{"formula": "BaMoO3(SeO3)", "sg": "P21/c", "case": "interstitial O, in the growth that favours it most", "xc": "r²SCAN with HSE06 band edges", "defect formation energy with E_F halfway between the VBM and CBM [eV]": 2.47}